First-principles data

r2SCAN+rVV10 shifted to the HSE06 gap run on Tl₂BiAsTe₄ (#10) finished: calculated excess of the optical onset over the energy gap = 0.49 eV, E_onset (direct absorption, α = 10/μm) = 1.23 eV, α_dir(589 nm) = 120 per μm, photovoltaic efficiency limit of a 0.5 μm film from direct optical transitions = 4.6 %
r2SCAN+rVV10 shifted to the HSE06 gap run on Tl₃PrTm₂Se₆ (#12) (remark: 4f levels left out) finished: calculated excess of the optical onset over the energy gap = 1.07 eV, E_onset (direct absorption, α = 10/μm) = 3.37 eV, α_dir(589 nm) = 0.046 per μm, photovoltaic efficiency limit of a 0.5 μm film from direct optical transitions = 5.0 %